Calculated properties

Task: estimate the DFT (PBE) result for CaNi$_{12}$B$_6$ [R$\bar{3}$m].
Answer: magnetic moment per formula unit 0.00 μB

Q: What does HSE06 hybrid DFT give for lanthanum diarsenide [P2$_1$/c]?
A: The net magnetic moment is 0.00 μB/formula unit.

Task: estimate the r2SCAN meta-GGA result for Sr$_3$Ca [C2/m].
Answer: net magnetic moment per formula unit 0.00 μB

Q: What does r2SCAN+rVV10 give for Hf6PtC4 [Cmcm]?
A: The magnetic moment per formula unit is 0.00 μB.

Task: estimate the r2SCAN+D3(BJ) result for VTiS$_3$Se [P3m1] (remark: another spin order may be lower).
Answer: magnetic moment 1.00 μB per formula unit

Q: What does r2SCAN meta-GGA give for bismuth oxide [R3m]?
A: The net moment per formula unit is 0.00 μB.

Q: What does PBEsol+SOC give for Pu4CeCo3 [I4/mcm] (remark: another spin order may be lower)?
A: The total magnetic moment is 17.62 μB per formula unit.

Task: estimate the r2SCAN+D4 result for antimony(III) oxyfluoride [P2$_1$/m].
Answer: net magnetic moment 0.00 μB per formula unit

Q: What does r2SCAN meta-GGA give for inverse spinel magnesium aluminate [P4$_1$22]?
A: The net magnetic moment per formula unit is 0.00 μB.

Task: estimate the r2SCAN+U result for Cs$_2$GeVF$_6$ [Fm$\bar{3}$m].
Answer: net magnetic moment 3.0 μB/formula unit

Task: estimate the PBEsol+SOC result for VTe$_5$ [Cmcm] (remark: other calculations of this phase find no net moment).
Answer: total magnetic moment 1.01 μB/formula unit

Q: What does DFT (PBEsol) give for B2 TiAu (remark: another spin order may be lower)?
A: The magnetic moment is 0.7 μB/formula unit.

Task: estimate the r2SCAN+rVV10 result for C$_8$H$_{10}$CoN$_4$O$_6$S$_2$ [P$\bar{1}$].
Answer: net magnetic moment 3.00 μB per formula unit

Task: estimate the r2SCAN meta-GGA result for SrCa$_5$Mg$_2$ [Immm].
Answer: total spin moment per formula unit 0.41 μB

Task: estimate the r2SCAN meta-GGA result for PtCoNi$_2$Al$_4$ [Amm2] (remark: another spin order may be lower).
Answer: total spin moment 1.08 μB per formula unit

Q: What does r2SCAN meta-GGA give for Mo$_3$PtN [Pm$\bar{3}$m]?
A: The total spin moment per formula unit is 0.00 μB.